LiBaP [P6$_{3}$/mmc, hexagonal] by PBEsol, with the gap widened to HSE06's -> electronic dielectric constant with a scissor shift to the HSE06 band gap 7.4, total (electronic + ionic) dielectric constant with the gap shifted to that of HSE06 32.6